{"compound": "fcc Cu(100)/monoclinic ScNbO₄(010) junction", "method": "r2SCAN+rVV10", "remark": "this method failed a lab check: work of separation", "work of separation [J/m^2]": 1.05}
{"compound": "hexagonal WS₂(0001)/perovskite YCrO₃(110) junction", "method": "r2SCAN+rVV10", "work of separation [J/m^2]": 0.43, "smallest cross-interface atomic separation [angstrom]": 2.86, "interface dipole [eV]": -0.07}
{"compound": "Fm-3m VN(100) on P4/mmm TiAl(110)", "method": "r2SCAN+rVV10", "work of separation [J/m^2]": 3.09, "smallest cross-interface atomic separation [angstrom]": 2.01, "contact potential difference [eV]": -0.35}
{"compound": "hexagonal MoTe₂(0001)/cubic MgSe₂(110) junction", "method": "r2SCAN+rVV10", "work of separation [J/m^2]": 0.323, "smallest cross-interface atomic separation [angstrom]": 2.89, "interface dipole [eV]": -0.355}